Computed values

PBEsol+DMFT predicts that CV$_{2}$ (P$\bar{3}$m1, no. 164) (-2.4% uniaxial strain along [11-20]) has a largest persistent d-electron local moment in the paramagnet of 0.065 μ_B, a largest equal-time local magnetic moment of any d shell of 1.767 μ_B and an effective mass enhancement of 1.196.
r2SCAN gives ZnRuO$_{4}$ (P2/c, no. 13) (at 600 K) a median heat-carrier speed in the most thermally conductive direction of 2.6 km/s and a median lifetime of phonons carrying heat along the best-conducting direction of 2.0 ps.
PBEsol gives Se (C2) (remark: doubtful) a heat-capacity-weighted average of the mode Grüneisen parameters at 300 K of 1.075. In the lab, Se (phase not stated) shows a Grüneisen parameter of 1.59 (thermodynamic).
r2SCAN predicts that Y3Pd2Ga7 (Cmmm) has an imaginary part of the interband dielectric function at 3 eV of 9.8 and an imaginary part of the interband dielectric function at 5 eV of 8.8.
r2SCAN predicts that Zr3Cu2Zn7 (R-3m) has a saturation magnetic polarisation J$_{s}$ of 0.16 T and a spin polarization P at the Fermi energy of -22 %.
r2SCAN gives NdNiSi$_{3}$ (Cmmm, no. 65) an elastic shear modulus of 90.1 GPa and an elastic modulus of 217 GPa.
r2SCAN+rVV10 gives Bi$_{2}$In$_{2}$Te$_{5}$ (P$\bar{3}$m1, no. 164) a layer strain upon isolation from the bulk of -0.4 %, a repeat distance per layer in the bulk of 17.97 Å and a shortest interlayer contact distance d$_{min}$ of 3.88 Å.
r2SCAN predicts that K2Li2SeS (P4mm) has a shortest Li–S distance of 2.55 Å, a shortest Li–Se distance of 2.61 Å, a shortest K–Li distance of 3.21 Å and a shortest K–Se distance of 3.30 Å.
r2SCAN predicts that CaIr$_{3}$Ga$_{2}$ (P6/mmm, no. 191) has a mean Bader effective charge Q$_{B}$ of Ca of 1.47 e, a mean Bader effective charge Q$_{B}$ of Ir of -0.87 e and a mean Bader effective charge Q$_{B}$ of Ga of 0.57 e.
r2SCAN+rVV10 predicts that Sc3SiTe2 (Immm) has a compression modulus of 72 GPa.
r2SCAN predicts that Hf2Ni2AlBi (I-42d) has a splitting of the top two valence bands of 0.00 eV.
r2SCAN gives ZrPd$_{6}$Zn (P4/mmm, no. 123) a wavelength of the reflectance dip of 460 nm and a dip reflectance of 56 %.
Boltzmann equation in PET-OMat, on a structure that the potential relaxed and DFT didn't gives cerium oxyselenide (Ce$_{2}$O$_{2}$Se) (P$\bar{3}$m1, no. 164) (temperature: 300) an orientationally averaged κ$_{ph}$ at T = 300 K from the BTE with MLIP force constants of 6.36 W m-1 K-1, a largest principal value of the lattice thermal conductivity tensor at 300 K (machine learning interatomic potential, phonon BTE) of 6.54 W m-1 K-1, a lattice contribution to the thermal conductivity at 300 K, minimized over direction (Boltzmann equation, ML interatomic potential) of 6.01 W m-1 K-1, a ratio of κ$_{L}$ along the most conductive direction to that along the least conductive at 300 K (Boltzmann transport, ML interatomic potential) of 1.09, an isotropic average of κ$_{l}$ at 300 K in the absence of isotopic disorder (MLFF-based Boltzmann transport calculation) of 6.45 W m-1 K-1 and a mean relative phonon linewidth at 300 K (BTE, machine-learning potential) of 2.20 %.
HSE06 predicts that CsLi$_{2}$Cl$_{3}$ (P$\bar{4}$m2, no. 115) has a formation energy of -1.98 eV per atom.
SCAN+rVV10 gives Ti$_{6}$InSn (P$\bar{6}$m2, no. 187) a V/N of 17.7 Å³ per atom.
HSE06 with spin–orbit coupling gives holes in Zn$_{3}$Se$_{2}$S (Cc, no. 9) a thermopower at 300 K for a doping level of 1e+18 cm⁻³ of 502 μV/K, a thermopower at 300 K for a doping level of 1e+19 cm⁻³ of 309 μV/K, a thermopower at 300 K for a doping level of 1e+20 cm⁻³ of 142 μV/K and a thermopower at 300 K for a doping level of 1e+21 cm⁻³ of 52 μV/K.